{"compound": "amorphous Fe57B30Hf13", "method": "DFT-r2SCAN", "remark": "a learned potential made the glass", "density [g/cm³]": 8.754, "formation energy [eV/atom]": -0.085}
{"compound": "Ta₂₆C₂₇", "space_group": "R3̄m, #166", "method": "DFT-r2SCAN", "density [g/cm³]": 13.98, "energy above competing phases [meV/atom]": 39, "cohesive energy [eV/atom]": 8.42, "states at Fermi level [per eV per atom]": 0.26}
{"compound": "NiPt₂Ag₃Bi₆", "space_group": "R3̄, #148", "method": "DFT-r2SCAN", "density [g/cm³]": 11.72, "mean distance to the nearest neighbour [Å]": 2.781, "lattice constant a [Å]": 7.628, "lattice constant c [Å]": 17.09, "mean distance from Pt to its 8 nearest neighbours [Å]": 2.848, "mean distance from Ni to its 8 nearest neighbours [Å]": 2.764}
{"compound": "Fe₃Pt", "space_group": "Pmmm, #47", "method": "DFT-r2SCAN", "density [g/cm³]": 11.6}
{"compound": "CaMoF₆", "space_group": "R3̄, #148", "method": "r2SCAN+U", "density [g/cm³]": 3.18}
{"compound": "perovskite CaZrS₃", "method": "DFT-r2SCAN", "density [g/cm³]": 3.39, "energy above competing phases [meV/atom]": 29, "cohesive energy [eV/atom]": 5.36}
{"compound": "CuNi3O4", "space_group": "C2/m", "method": "r2SCAN+U+rVV10", "density [g/cm³]": 6.84, "energy above competing phases [meV/atom]": 15}
{"compound": "CrMnRu", "space_group": "Imma, #74", "method": "DFT-r2SCAN", "density [g/cm³]": 9.43}